compound	symmetry	case	method	remark	formation energy for E<sub>F</sub> in the middle of the band gap [eV]
InAlTe3	Cc	Te on In's site, in the growth that favours it most	r²SCAN+rVV10 with HSE06 band edges	further charges may be stable	0.97
Ba<sub>3</sub>Sr<sub>4</sub>O<sub>7</sub>	Immm, #71	La replacing Sr (LaSr), Wyckoff 4i, x = 0, y = 0, z = 0.43, growth conditions giving the defect its lowest formation energy	r²SCAN with HSE06 band edges	-	-1.43
SrTeSe<sub>2</sub>	Pm, #6	H in an interstitial position (H<sub>i</sub>), growth conditions most conducive to defect formation	r²SCAN+rVV10 with HSE06 band edges	-	1.24
CuAu-ordered GaSb<sub>0.5</sub>As<sub>0.5</sub>	P-4m2, #115	missing Ga atom (VGa), growth conditions most conducive to defect formation	r²SCAN+rVV10 with HSE06 band edges	further charges may be stable	1.72
RbPaS<sub>3</sub>	Pm-3m, #221	native Pa interstitial (Pa<sub>i</sub>), growth conditions most conducive to defect formation	r²SCAN+rVV10 with HSE06 band edges	further charges may be stable	2.23
β-PbO	Pbcm	interstitial Pb, in the growth that favours it most	r²SCAN+rVV10 with HSE06 band edges	further charges may be stable	2.63
rock-salt SrSe	Fm-3m, #225	N replacing Se (NSe), growth conditions most conducive to defect formation	r²SCAN+rVV10 with HSE06 band edges	-	1.63
AlVO<sub>4</sub>	P-1, #2	N replacing O (N<sub>O</sub>), Wyckoff 2i, x = 0.16, y = 0.37, z = 0.67, growth conditions giving the defect its lowest formation energy	r²SCAN with HSE06 band edges	further charges may be stable	3.99
BaTb2S4	Pnma	Cr on Tb's site, site 4c at 0.08 0.25 0.9, in the growth that favours it most	r²SCAN+rVV10 with HSE06 band edges	further charges may be stable	0.76
InAlO3	P63/mmc	Al on In's site, in the growth that favours it most	r²SCAN with HSE06 band edges	-	0.37
CuAu-I Ga<sub>0.5</sub>Al<sub>0.5</sub>As	-	Mg replacing Ga (MgGa), growth conditions most conducive to defect formation	r²SCAN with HSE06 band edges	-	0.28
LiNbO3-type ZnSnO<sub>3</sub>	-	Zn-on-Sn antisite (ZnSn), growth conditions most conducive to defect formation	r²SCAN with HSE06 band edges	further charges may be stable	3.14
Li<sub>2</sub>B<sub>6</sub>O<sub>9</sub>F<sub>2</sub>	Cc, #9	Mg replacing Li (MgLi), lattice site 4a (0.08 0.25 0.17), growth environment most favourable for its incorporation	r²SCAN with HSE06 band edges	-	0.52
bronze-phase TiO<sub>2</sub>	-	Ni replacing Ti (NiTi), Wyckoff 4i, x = 0.1, y = 0, z = 0.21, growth conditions giving the defect its lowest formation energy	r²SCAN with HSE06 band edges	-	1.72
BaGa<sub>2</sub>Se<sub>4</sub>	Cccm, #66	vanadium replacing Ga, growth conditions most conducive to defect formation	r²SCAN+rVV10 with HSE06 band edges	-	0.58
27R-SiC	R3m	C vacancy, site 3a at 0 0 0.25, in the growth that favours it most	r²SCAN with HSE06 band edges	-	3.43